We ran r²SCAN on Mg3WON3 [Pm-3m] and found that its magnetic moment is 0.00 μB/formula unit.

When CrMnPd$_6$ [P4/mmm] is calculated with PBEsol+SOC (remark: other calculations of this phase find no net moment), the total spin moment per formula unit is 6.62 μB.

When Rb$_4$Cd$_3$MnF$_{12}$ [R$\bar{3}$m] is calculated with PBE+U (remark: another spin order may be lower), the total magnetic moment is 5.0 μB/formula unit.

We ran r²SCAN on Hf$_3$Zr$_3$Al$_2$ [R32] and found that its total magnetic moment is 0.43 μB per formula unit.

When FeNi$_2$Sn$_3$ [Cmmm] is calculated with r²SCAN, the magnetic moment per formula unit is 0.00 μB.

We ran PBE on YCr$_6$Ga$_4$Al$_2$ [Immm] and found that its net moment is 0.00 μB/formula unit.

We ran r²SCAN on Li$_4$Zr$_4$O$_3$ [R$\bar{3}$m] and found that its net magnetic moment is 0.00 μB/formula unit.

When V$_2$FeGaN [P4/mmm] is calculated with PBEsol (remark: another spin order may be lower), the total spin moment is 1.65 μB/formula unit.

We ran r²SCAN on MnCuBi [P4/nmm] and found that its magnetic moment per formula unit is 0.00 μB.

We ran r²SCAN on La3Al [P63/mmc] (remark: the magnetic order is undecided) and found that its magnetic moment is 0.9 μB per formula unit.

When CdZnTe$_2$ [P$\bar{4}$m2] is calculated with r2SCAN+rVV10, the total spin moment is 0.00 μB per formula unit.

When MnSb$_2$ [I4/mcm] is calculated with r²SCAN (remark: other calculations of this phase find no net moment), the net moment is 3.43 μB/formula unit.

When spinel MgSc$_2$Te$_4$ is calculated with r2SCAN+rVV10, the total spin moment is 0.00 μB per formula unit.

We ran r²SCAN on UFe4Si4 [I4/m] (remark: not the ground state) and found that its magnetic moment is 2.00 μB per formula unit.

When ZrNiGe2 [P4/nmm] is calculated with r²SCAN, the net moment is 0.61 μB/formula unit.

We ran PBEsol on Y$_2$NiTiO$_6$ [P4/mmm] (remark: not the ground state) and found that its net moment is 0.51 μB/formula unit.

We ran PBEsol+SOC on CoPt$_2$Pd$_2$ [I4/mmm] and found that its total spin moment per formula unit is 2.81 μB.

When GeO$_2$ [I$\bar{4}$3m] is calculated with PBE, the magnetic moment is 0.00 μB per formula unit.

When Au$_2$MnGeSe$_4$ [I$\bar{4}$2m] is calculated with PBEsol (remark: another spin order may be lower), the magnetic moment per formula unit is 4.52 μB.

We ran PBEsol on K$_3$AuC$_{14}$ [P2] and found that its total magnetic moment is 0.00 μB/formula unit.

When RbYbF$_3$ [Pm$\bar{3}$m] is calculated with r2SCAN+rVV10 (remark: the magnetic order is undecided), the total magnetic moment is 0.11 μB/formula unit.

When Pb$_3$MgZnTe$_5$ [R3m] is calculated with r²SCAN, the total magnetic moment per formula unit is 0.00 μB.

When FeCoPtPd [Pmmm] is calculated with PBEsol (remark: another spin order may be lower), the magnetic moment is 5.47 μB per formula unit.

When Y(OH)F$_2$·H$_2$O [C2/m] is calculated with r2SCAN+rVV10, the magnetic moment is 0.00 μB/formula unit.

When Nb2V3Ga [P63/mmc] is calculated with r²SCAN, the net moment per formula unit is 0.00 μB.

When NiIrF$_6$ [P$\bar{3}$1c] is calculated with r²SCAN, the net magnetic moment is 3.00 μB per formula unit.

We ran PBE+U on EuGa2B2O7 [Cmcm] (remark: another spin order may be lower) and found that its total magnetic moment is 7.00 μB/formula unit.

We ran PBEsol+SOC on VNi2Si3 [Fmmm] (remark: another spin order may be lower) and found that its net magnetic moment is 0.73 μB per formula unit.

When HgZn7In8P8S8 [P1] is calculated with HSE06, the net moment is 0.00 μB/formula unit.

When K$_2$BaCaH$_6$ [P2$_1$/c] is calculated with r²SCAN, the net magnetic moment is 0.00 μB/formula unit.

We ran revTPSS on Mn$_2$CuAgIn$_8$ [P422] and found that its net moment is 0.07 μB/formula unit.

We ran r2SCAN+rVV10 on SrI$_2$ [P6$_3$/m] and found that its total magnetic moment is 0.00 μB/formula unit.